Computed values

Calculations on Sc$_2$LaSe$_4$ (space group Cmcm) with r²SCAN yield an imaginary part of the interband dielectric function at 3 eV of 4.5 and an imaginary part of the interband dielectric function at 5 eV of 8.4.

Calculations on YPt6Cu6 (space group Immm) with r²SCAN yield an imaginary part of the interband dielectric function at 3 eV of 14 and an imaginary part of the interband dielectric function at 5 eV of 5.5.

Calculations on Ca2Zn12Al5 (space group R-3m) with r²SCAN yield an imaginary part of the interband dielectric function at 0.5 eV of 101, an imaginary part of the interband dielectric function at 0.75 eV of 60, an imaginary part of the interband dielectric function at 1 eV of 63, an imaginary part of the interband dielectric function at 1.25 eV of 60, an imaginary part of the interband dielectric function at 1.5 eV of 64 and an imaginary part of the interband dielectric function at 2 eV of 40.

With r²SCAN, we obtain for GaZn$_4$Cu (space group I4/mcm) an imaginary part of the interband dielectric function at 0.5 eV of 104, an imaginary part of the interband dielectric function at 0.75 eV of 89, an imaginary part of the interband dielectric function at 1 eV of 47, an imaginary part of the interband dielectric function at 1.25 eV of 41, an imaginary part of the interband dielectric function at 1.5 eV of 37 and an imaginary part of the interband dielectric function at 2 eV of 28.